Simulation summary

Li2Ta2Se3S (P3m1); PET-OMAD-S (machine-learned potential); unit cell volume 135.6 Å³; number of formula units Z 1